First-principles data

crystal; symmetry; functional; vibrational contribution to the entropy at 50 K [J/(mol K)]; vibrational contribution to the entropy at 100 K [J/(mol K)]; vibrational contribution to the entropy at 200 K [J/(mol K)]; vibrational contribution to the entropy at 298 K [J/(mol K)]; vibrational contribution to the entropy at 600 K [J/(mol K)]; vibrational contribution to the entropy at 1000 K [J/(mol K)]; lab value
Sc₂AlVO₆; No. 146; r2SCAN+U; 4; 23; 87; 151; 298; 419; -
In₂Te₃; No. 44; r2SCAN+rVV10; 54.5; 113.0; 189.5; 237.5; 323.5; 387.0; In2Te3 (cubic, F-43m): standard entropy 231 J/(mol K)
TaMn₂B₄; No. 71; r2SCAN meta-GGA; 2.1; 16.8; 57.4; 98.7; 196.0; 278.6; -
TlBa₂(OH)₇; No. 15; r2SCAN meta-GGA; 42; 112; 240; 340; 552; 729; -
Cu₂HgGeTe₂S₂; No. 42; r2SCAN meta-GGA; 61.6; 136.8; 248.0; 321.6; 456.8; 557.6; -
BaCdAsF; No. 129; r2SCAN meta-GGA; 22.8; 62.0; 119.6; 156.8; 225.2; 275.6; -
AgBiSe₃; No. 63; r2SCAN+rVV10; 53.0; 114.5; 192.5; 240.5; 326.5; 390.0; -
Mg₃TeO₆; No. 148; r2SCAN meta-GGA; 4; 25; 90; 153; 299; 419; -
Ca₄SiP₄; No. 137; r2SCAN meta-GGA; 14.4; 65.7; 170.1; 246.6; 395.1; 507.6; -
NiAs-type AlP; -; r2SCAN meta-GGA; 1.6; 9.4; 29.6; 45.8; 78.2; 103.2; AlP (F-43m): standard entropy 11.3 cal/(mol K) (298 K)
InSnMoO₆; No. 102; r2SCAN+U; 8.1; 36.0; 103.5; 163.8; 297.0; 405.9; -
Cs₄Ni₃F₁₀; No. 64; r2SCAN+U; 76; 197; 400; 544; 824; 1037; -
Ni; Fm-3m; r2SCAN meta-GGA; 1.0; 6.1; 17.8; 26.5; 43.1; 55.7; standard entropy 29.9 J/(mol K) (fcc, 298 K)
NiSiTe; Pca21; r2SCAN meta-GGA; 6.0; 24.3; 60.3; 86.4; 136.2; 174.0; -
CaF2-type PtAl₂; -; r2SCAN meta-GGA; 8.4; 26.4; 61.2; 87.0; 136.5; 174.3; -
Ni₃RhAl₄; No. 123; r2SCAN meta-GGA; 9.6; 48.0; 134.4; 200.8; 332.0; 432.0; -